Calculated properties

[r2SCAN+rVV10 with HSE06 band edges] I4/mmm Sr2ZnN2(001) on P-4m2 InGaSb2(001) [zincblende (100)]: band offset VBM(film) − VBM(substrate) = -0.95 eV, band offset CBM(film) − CBM(substrate) = 0.55 eV
[DFT (r2SCAN)] LiAg3Np2S6 (C2/m, monoclinic): occupied S 3p band centre relative to the VBM = -2.82 eV
[hybrid DFT (HSE06)] Ra2FeNpO6 (I4/mmm, tetragonal): calculated bandgap energy = 1.85 eV
[r2SCAN+rVV10] CsRb2AlSb2 (Ibam): E above hull = 23 meV/atom, cohesive energy (E_coh) = 2.51 eV atom⁻¹, D_calc = 3.80 g/cc, heat of formation with spin-orbit effects included = -0.551 eV atom⁻¹
[r2SCAN with HSE06 band edges] c-BN(001) contacted by YRh (remark: this method failed its lab check): n-type Schottky barrier height = 3.40 eV, p-type Schottky barrier height = 2.38 eV
[r2SCAN+rVV10 with HSE06 band edges] P-4m2 Si3Ge(112) [diamond structure (110)]/I-42d CuGaSe2(110) (remark: not checked against measurements): band offset VBM(film) − VBM(substrate) = 0.49 eV, band offset CBM(film) − CBM(substrate) = -0.05 eV
[DFT (r2SCAN)] Zr3Ni6Zn2 (Im-3m, cubic): CIELAB lightness = 84, CIELAB a* = 0.00, color parameter b* = 4, metric chroma C*ab = 4
[DFT (r2SCAN)] Cr2RhIr (Pmm2, orthorhombic): largest spin magnetic moment in an atom-centered sphere = 2.58 Bohr magnetons